DFT results

## orthorhombic TlZnInF6 (Imma)
r²SCAN results
zz component of the In electric-field-gradient tensor in its principal axis system: -5.29 ×10²¹ V/m²
(V_xx − V_yy)/V_zz at the In site: 0.66
absolute value of the nuclear quadrupole coupling constant of indium: 98.7 MHz
frequency of the uppermost In NQR line: 15.9 MHz

## Zr3IrS (Cmcm)
r²SCAN results
zz component of the S electric-field-gradient tensor in its principal axis system: 1.18 ×10²¹ V/m²
(V_xx − V_yy)/V_zz at the S site: 0.33
absolute value of the nuclear quadrupole coupling constant of sulfur: 1.97 MHz
frequency of the uppermost S NQR line: 1.00 MHz

## monoclinic Na3BP2O8 (C2/c)
r²SCAN results
zz component of the B electric-field-gradient tensor in its principal axis system: -0.27 ×10²¹ V/m²
(V_xx − V_yy)/V_zz at the B site: 0.97
absolute value of the nuclear quadrupole coupling constant of boron: 0.262 MHz
frequency of the uppermost B NQR line: 0.150 MHz

## NiCu3 (Pmmm)
r²SCAN results
zz component of the Ni electric-field-gradient tensor in its principal axis system: -0.32 ×10²¹ V/m²
(V_xx − V_yy)/V_zz at the Ni site: 0.25
absolute value of the nuclear quadrupole coupling constant of nickel: 1.26 MHz
frequency of the uppermost Ni NQR line: 0.638 MHz

## orthorhombic CaOs4Si2 (Cmmm)
r²SCAN results
zz component of the Ca electric-field-gradient tensor in its principal axis system: -2.24 ×10²¹ V/m²
(V_xx − V_yy)/V_zz at the Ca site: 0.08
absolute value of the nuclear quadrupole coupling constant of calcium: 2.21 MHz
frequency of the uppermost Ca NQR line: 0.474 MHz

## C5H9N2O8Sm (C2221)
r2SCAN+rVV10 results
zz component of the N electric-field-gradient tensor in its principal axis system: -5.14 ×10²¹ V/m²
(V_xx − V_yy)/V_zz at the N site: 0.47
absolute value of the nuclear quadrupole coupling constant of nitrogen: 2.54 MHz
frequency of the uppermost N NQR line: 2.20 MHz

## tetragonal Sr5AuZn2 (I4/mcm)
r²SCAN results
zz component of the Zn electric-field-gradient tensor in its principal axis system: -3.92 ×10²¹ V/m²
(V_xx − V_yy)/V_zz at the Zn site: 0.51
absolute value of the nuclear quadrupole coupling constant of zinc: 11.6 MHz
frequency of the uppermost Zn NQR line: 3.32 MHz

## tetragonal Rh3PtGa4 (I4/mmm)
r²SCAN results
zz component of the Ga electric-field-gradient tensor in its principal axis system: -1.17 ×10²¹ V/m²
(V_xx − V_yy)/V_zz at the Ga site: 0.63
absolute value of the nuclear quadrupole coupling constant of gallium: 4.84 MHz
frequency of the uppermost Ga NQR line: 2.58 MHz

## monoclinic Rb2PuI4Br2 (C2/m)
r2SCAN+U results
zz component of the Rb electric-field-gradient tensor in its principal axis system: -1.70 ×10²¹ V/m²
(V_xx − V_yy)/V_zz at the Rb site: 0.11
absolute value of the nuclear quadrupole coupling constant of rubidium: 5.50 MHz
frequency of the uppermost Rb NQR line: 2.76 MHz
zz component of the I electric-field-gradient tensor in its principal axis system: 16.9 ×10²¹ V/m²
(V_xx − V_yy)/V_zz at the I site: 0.38

## dolomite (calcium magnesium carbonate)
r²SCAN results
zz component of the Ca electric-field-gradient tensor in its principal axis system: -1.66 ×10²¹ V/m²
(V_xx − V_yy)/V_zz at the Ca site: 0.00
absolute value of the nuclear quadrupole coupling constant of calcium: 1.63 MHz
frequency of the uppermost Ca NQR line: 0.350 MHz
zz component of the Mg electric-field-gradient tensor in its principal axis system: -0.189 ×10²¹ V/m²
(V_xx − V_yy)/V_zz at the Mg site: 0.00

## monoclinic PuOF2 (C2/c)
r2SCAN+U results
zz component of the O electric-field-gradient tensor in its principal axis system: -0.69 ×10²¹ V/m²
(V_xx − V_yy)/V_zz at the O site: 0.09
absolute value of the nuclear quadrupole coupling constant of oxygen: 0.430 MHz
frequency of the uppermost O NQR line: 0.129 MHz
zz component of the F electric-field-gradient tensor in its principal axis system: 4.40 ×10²¹ V/m²
(V_xx − V_yy)/V_zz at the F site: 0.51

## Rb3Cr2Br9 (P63/mmc)
r2SCAN+U+rVV10 results
zz component of the Cr electric-field-gradient tensor in its principal axis system: -0.115 ×10²¹ V/m²
(V_xx − V_yy)/V_zz at the Cr site: 0.19
absolute value of the nuclear quadrupole coupling constant of chromium: 0.418 MHz
frequency of the uppermost Cr NQR line: 0.210 MHz

## tetragonal VSb2 (vanadium diantimonide) (I4/mcm)
r²SCAN results
zz component of the V electric-field-gradient tensor in its principal axis system: -1.52 ×10²¹ V/m²
(V_xx − V_yy)/V_zz at the V site: 0.00
absolute value of the nuclear quadrupole coupling constant of vanadium: 1.91 MHz
frequency of the uppermost V NQR line: 0.409 MHz
zz component of the Sb electric-field-gradient tensor in its principal axis system: 10.1 ×10²¹ V/m²
(V_xx − V_yy)/V_zz at the Sb site: 0.48

## rhombohedral AgSb(SO4)2 (R-3)
r²SCAN results
zz component of the Ag electric-field-gradient tensor in its principal axis system: -0.099 ×10²¹ V/m²
(V_xx − V_yy)/V_zz at the Ag site: 0.00
zz component of the Sb electric-field-gradient tensor in its principal axis system: -1.02 ×10²¹ V/m²
(V_xx − V_yy)/V_zz at the Sb site: 0.00
absolute value of the nuclear quadrupole coupling constant of antimony: 13.4 MHz
frequency of the uppermost Sb NQR line: 4.03 MHz

## SrYAgS3 (Pnma)
r²SCAN results
zz component of the Y electric-field-gradient tensor in its principal axis system: 2.12 ×10²¹ V/m²
(V_xx − V_yy)/V_zz at the Y site: 0.85

## tetragonal Sr2Y2Ge2O (I4/mmm)
r²SCAN results
zz component of the Sr electric-field-gradient tensor in its principal axis system: 0.66 ×10²¹ V/m²
(V_xx − V_yy)/V_zz at the Sr site: 0.00
absolute value of the nuclear quadrupole coupling constant of strontium: 4.87 MHz
frequency of the uppermost Sr NQR line: 0.811 MHz
zz component of the Y electric-field-gradient tensor in its principal axis system: -5.20 ×10²¹ V/m²
(V_xx − V_yy)/V_zz at the Y site: 0.32

## C28H28CuN14 (P-1)
r2SCAN+rVV10 results
zz component of the Cu electric-field-gradient tensor in its principal axis system: -11.1 ×10²¹ V/m²
(V_xx − V_yy)/V_zz at the Cu site: 0.03
absolute value of the nuclear quadrupole coupling constant of copper: 58.9 MHz
frequency of the uppermost Cu NQR line: 29.5 MHz

## rhombohedral FrRuF6 (R-3m)
r²SCAN results
zz component of the F electric-field-gradient tensor in its principal axis system: 13.8 ×10²¹ V/m²
(V_xx − V_yy)/V_zz at the F site: 0.06

## tetragonal LaNiCuSi2 (I-4m2)
r²SCAN results
zz component of the Si electric-field-gradient tensor in its principal axis system: 2.61 ×10²¹ V/m²
(V_xx − V_yy)/V_zz at the Si site: 0.35

## hexagonal Al2(SeO3)3 (aluminum selenite) (P63/m)
r²SCAN results
zz component of the Al electric-field-gradient tensor in its principal axis system: 0.165 ×10²¹ V/m²
(V_xx − V_yy)/V_zz at the Al site: 0.00
absolute value of the nuclear quadrupole coupling constant of aluminum: 0.586 MHz
frequency of the uppermost Al NQR line: 0.176 MHz
zz component of the Se electric-field-gradient tensor in its principal axis system: -38.6 ×10²¹ V/m²
(V_xx − V_yy)/V_zz at the Se site: 0.04

## BaBiPuO6 (P-31c)
r2SCAN+U results
zz component of the Ba electric-field-gradient tensor in its principal axis system: -0.84 ×10²¹ V/m²
(V_xx − V_yy)/V_zz at the Ba site: 0.00
absolute value of the nuclear quadrupole coupling constant of barium: 4.77 MHz
frequency of the uppermost Ba NQR line: 2.39 MHz
zz component of the Bi electric-field-gradient tensor in its principal axis system: 0.75 ×10²¹ V/m²
(V_xx − V_yy)/V_zz at the Bi site: 0.01

## orthorhombic Y4Pd3Sn (Pmm2)
r²SCAN results
zz component of the Sn electric-field-gradient tensor in its principal axis system: 2.67 ×10²¹ V/m²
(V_xx − V_yy)/V_zz at the Sn site: 0.37

## rhombohedral Au2InGe (R-3m)
r²SCAN results
zz component of the In electric-field-gradient tensor in its principal axis system: 0.21 ×10²¹ V/m²
(V_xx − V_yy)/V_zz at the In site: 0.00
absolute value of the nuclear quadrupole coupling constant of indium: 3.99 MHz
frequency of the uppermost In NQR line: 0.665 MHz
zz component of the Ge electric-field-gradient tensor in its principal axis system: 4.03 ×10²¹ V/m²
(V_xx − V_yy)/V_zz at the Ge site: 0.00

## orthorhombic Mg6Pd5In (Immm)
r²SCAN results
zz component of the In electric-field-gradient tensor in its principal axis system: 2.90 ×10²¹ V/m²
(V_xx − V_yy)/V_zz at the In site: 0.52
absolute value of the nuclear quadrupole coupling constant of indium: 54.1 MHz
frequency of the uppermost In NQR line: 8.82 MHz